With r²SCAN+rVV10, we obtain for K2Sc2PaS6 (C2/m) a hull distance of 19 meV/atom, a cohesion energy of 5.24 eV atom⁻¹, a volumetric mass density of 3.44 g/cc and a formation enthalpy with spin-orbit coupling of -2.005 eV atom⁻¹.
With r²SCAN+U+rVV10, we obtain for tetragonal LiFeI4 (P-42c) a hull distance of 64 meV/atom, a volumetric mass density of 4.17 g/cc and a formation enthalpy with spin-orbit coupling of -0.596 eV atom⁻¹.
Calculations on monoclinic Cs2S5O16 (P2_1) with r2SCAN yield a hull distance of 0.0 meV/atom, a cohesion energy of 4.16 eV atom⁻¹ and a volumetric mass density of 2.96 g/cc.
Calculations on trigonal Rb3KAu2H6 (P-3m1) with r2SCAN yield a hull distance of 46 meV/atom, a cohesion energy of 2.25 eV atom⁻¹, a volumetric mass density of 4.28 g/cc and a formation enthalpy with spin-orbit coupling of -0.258 eV atom⁻¹.
With r²SCAN+rVV10, we obtain for LiTlReCl6 (P-31c) a hull distance of 37 meV/atom, a cohesion energy of 3.47 eV atom⁻¹, a volumetric mass density of 4.18 g/cc and a formation enthalpy with spin-orbit coupling of -1.236 eV atom⁻¹.
With r²SCAN+U+rVV10, we obtain for C20H28MnNa2O26 (C2/m) a hull distance of 91 meV/atom and a volumetric mass density of 1.82 g/cc.
Calculations on orthorhombic La3PS6 (Cmc2_1) with r²SCAN+rVV10 yield a hull distance of 111 meV/atom, a cohesion energy of 5.36 eV atom⁻¹ and a volumetric mass density of 3.95 g/cc.
Calculations on tetragonal NaMnP (P4/nmm) with r2SCAN yield a hull distance of 0.0 meV/atom, a cohesion energy of 3.28 eV atom⁻¹ and a volumetric mass density of 3.22 g/cc. Experimentally, NaMnP (P4/nmm) has a density of 3.13 g/cm³ (Cu2Sb type, measured density).
Calculations on K4Rh3IrS8 (R-3m) with r2SCAN yield a hull distance of 0.0 meV/atom, a cohesion energy of 4.08 eV atom⁻¹, a volumetric mass density of 4.75 g/cc, a formation enthalpy with spin-orbit coupling of -0.929 eV atom⁻¹ and a binding energy per atom relative to free atoms (SOC included) of 3.99 eV atom⁻¹.
Calculations on trigonal RbKPuBr6 (P-31c) with r²SCAN+rVV10 yield a hull distance of 49 meV/atom, a cohesion energy of 3.37 eV atom⁻¹, a volumetric mass density of 3.93 g/cc and a formation enthalpy with spin-orbit coupling of -1.783 eV atom⁻¹.
With r²SCAN+U+rVV10, we obtain for monoclinic CrHI4 (C2/c) a hull distance of 69 meV/atom, a volumetric mass density of 4.24 g/cc and a formation enthalpy with spin-orbit coupling of -0.296 eV atom⁻¹.
With r2SCAN, we obtain for monoclinic CuMoO3F2 (P2_1/m) a hull distance of 0.0 meV/atom, a cohesion energy of 4.82 eV atom⁻¹ and a volumetric mass density of 4.60 g/cc.
Calculations on RbLaSe2 (P63/mmc) with r²SCAN+rVV10 yield a hull distance of 0.0 meV/atom, a cohesion energy of 4.70 eV atom⁻¹ and a volumetric mass density of 4.72 g/cc.
With r²SCAN+U, we obtain for rhombohedral KFe3(SO4)2(OH)6 (R-3m) a hull distance of 0.0 meV/atom and a volumetric mass density of 3.12 g/cc. When it is measured, the density is 3.1 g/cm³ (jarosite, printed as specific gravity).
Calculations on SrAgScSe3 (C2/m) with r2SCAN yield a hull distance of 37 meV/atom, a cohesion energy of 4.33 eV atom⁻¹ and a volumetric mass density of 5.36 g/cc.
Calculations on rhombohedral Mn3PtO8 (R-3m) with r²SCAN+U+rVV10 yield a hull distance of 98 meV/atom, a volumetric mass density of 6.24 g/cc and a formation enthalpy with spin-orbit coupling of -1.472 eV atom⁻¹.
With r²SCAN+U, we obtain for K2CrH2F8 (P21/c) a hull distance of 0.0 meV/atom and a volumetric mass density of 2.68 g/cc.
With r²SCAN+rVV10, we obtain for tetragonal Fr2RbNbTe4 (I-42m) a hull distance of 13 meV/atom, a volumetric mass density of 5.05 g/cc and a formation enthalpy with spin-orbit coupling of -0.939 eV atom⁻¹.
With r2SCAN, we obtain for Ca3Al2O6 (I4/mmm) a hull distance of 42 meV/atom, a cohesion energy of 6.02 eV atom⁻¹ and a volumetric mass density of 3.56 g/cc. When Ca3Al2O6 (phase not stated) is measured, the density is 3.038 g/cm³ (298 K, cubic).
With r²SCAN+rVV10, we obtain for monoclinic CsTeS2 (P2/c) a hull distance of 66 meV/atom, a cohesion energy of 2.99 eV atom⁻¹, a volumetric mass density of 3.68 g/cc and a formation enthalpy with spin-orbit coupling of -0.625 eV atom⁻¹.
With r2SCAN, we obtain for Sr2PdSn2O8 (C2/m) a hull distance of 0.0 meV/atom, a cohesion energy of 4.87 eV atom⁻¹, a volumetric mass density of 5.70 g/cc and a formation enthalpy with spin-orbit coupling of -2.026 eV atom⁻¹.
Calculations on Cs2PbUS4 (P2/m) with r²SCAN+rVV10 yield a hull distance of 0.0 meV/atom, a cohesion energy of 4.34 eV atom⁻¹, a volumetric mass density of 5.67 g/cc and a formation enthalpy with spin-orbit coupling of -1.436 eV atom⁻¹.
With r²SCAN+U, we obtain for trigonal Na2NiPoO6 (P-31c) a hull distance of 23 meV/atom, a volumetric mass density of 5.53 g/cc and a formation enthalpy with spin-orbit coupling of -1.136 eV atom⁻¹.
With r2SCAN, we obtain for K6CuSi2O8 (P-1) a hull distance of 0.0 meV/atom, a cohesion energy of 4.60 eV atom⁻¹ and a volumetric mass density of 2.78 g/cc.